Calculated properties

Q: What does PBEsol+DMFT give for Rh2Pt (P-3m1)?
A: The electronic heat capacity coefficient γ is 12.951 mJ/(mol K²).